{"compound": "MgNbBr6", "space_group": "P-31c", "system": "(0001) surface", "method": "r²SCAN+rVV10", "CO adsorption energy E_ads from the exchange-correlation functional used in this trial [eV]": -0.095, "CO bond distance in the adsorbed state [Å]": 1.127}
{"compound": "C15 ZrW₂", "system": "(100) face, terminated by a half-occupied layer of W over Zr", "method": "DFT-r2SCAN", "average surface stress (fxx + fyy)/2 (positive in tension) [N/m]": 3.0}
{"compound": "Ni₆SiS₂", "space_group": "I4mm, tetragonal", "method": "DFT-r2SCAN", "electron occupation of the 3d subshell per nickel atom": 8.9, "band center ε_3d − EF of occupied Ni states [eV]": -2.34, "electron occupation of the 3p subshell per silicon atom": 3.1, "band center ε_3p − EF of occupied Si states [eV]": -5.36, "electron occupation of the 3p subshell per sulfur atom": 4.6, "band center ε_3p − EF of occupied S states [eV]": -5.69}
{"compound": "NaLiNb2S4", "space_group": "P-3m1", "method": "r²SCAN+D3(BJ)", "reciprocal of the direction-averaged inverse hole effective mass [m_e]": 0.579}
{"compound": "NaBaCrCl₆", "space_group": "P312, trigonal", "method": "r²SCAN+U+rVV10", "distance between the nearest chromium and chlorine atoms [Å]": 2.37, "distance between the nearest sodium and chlorine atoms [Å]": 2.72, "distance between the nearest barium and chlorine atoms [Å]": 3.06}
{"compound": "RhCuGa2", "space_group": "I-4m2", "method": "DFT-r2SCAN", "calculated bandgap [eV]": 0.0}
{"compound": "CaNpP2", "space_group": "R-3m", "method": "DFT-r2SCAN", "ε2^inter(3 eV)": 9.6, "ε2^inter(5 eV)": 5.6}
{"compound": "Lu₆IrO₁₂", "space_group": "R3̄, rhombohedral", "method": "r²SCAN shifted to the HSE06 gap", "static index of refraction (electronic only)": 2.33, "high-frequency relative permittivity": 5.43, "refractive index at 589 nm": 3.25, "optical anisotropy Δn in the long-wavelength limit": 0.025, "optical birefringence at 589 nm": 0.460, "lowest photon energy with direct absorption coefficient α_dir ≥ 1 μm⁻¹ [eV]": 2.04}
{"compound": "TaIrTe₄", "space_group": "Cm, monoclinic", "method": "r²SCAN+rVV10", "atomic volume [Å³ per atom]": 27}
{"compound": "Magnéli phase V₅O₉", "space_group": "P1̄, triclinic", "system": "(101̄) face", "method": "r²SCAN+rVV10", "workfunction [eV]": 4.9}
{"compound": "CrNiP", "space_group": "Pnma, orthorhombic", "method": "PBEsol+DMFT at 600 K with a fixed double counting, paramagnetic", "Eg (DMFT, paramagnetic) [eV]": 0.0, "maximum instantaneous local moment along a single axis (DMFT) [μB]": 3.06, "maximum persistent local moment μ_loc (one Cartesian component, paramagnetic DMFT) [μB]": 2.53}
{"compound": "LiPuBr₆", "space_group": "C2/m, monoclinic", "method": "r²SCAN+rVV10", "formation energy relative to the convex hull [meV atom⁻¹]": 84, "cohesive energy of the solid [eV atom⁻¹]": 3.12, "calculated density [g cm⁻³]": 4.97, "ΔHf (incl. SOC) [eV atom⁻¹]": -1.378}
{"compound": "pinchite (Hg₅O₄Cl₂)", "method": "DFT-r2SCAN", "electron mass parallel to the c-axis [m_e]": 0.25, "electron effective mass along [100] [m_e]": 0.25, "me* along b [m_e]": 0.36}
{"compound": "Ga₂(HPO₃)₃", "space_group": "P6₃/m, hexagonal", "method": "DFT-r2SCAN", "EFG tensor eigenvalue Vzz for Ga [×10²¹ V/m²]": 1.04, "gallium electric field gradient (EFG) asymmetry parameter": 0.00, "size of the Ga NMR quadrupolar coupling CQ [MHz]": 4.31, "highest Ga NQR frequency [MHz]": 2.16, "EFG tensor eigenvalue Vzz for H [×10²¹ V/m²]": 1.79, "hydrogen electric field gradient (EFG) asymmetry parameter": 0.01}
{"compound": "cubic V₃Sb(100)/tetragonal Ba₃SiO₅(001) interface", "method": "r²SCAN+rVV10", "shortest film–substrate distance [Å]": 1.95, "interface dipole [eV]": 3.52}
{"compound": "SrGe₂As₂", "space_group": "R3̄m, rhombohedral", "method": "r²SCAN+rVV10", "electron occupation of the 4s subshell per germanium atom": 1.7, "band center ε_4s − EF of occupied Ge states [eV]": -8.16, "electron occupation of the 4p subshell per germanium atom": 2.3, "electron occupation of the 4s subshell per arsenic atom": 1.6, "band center ε_4s − EF of occupied As states [eV]": -11.44, "electron occupation of the 4p subshell per arsenic atom": 3.9}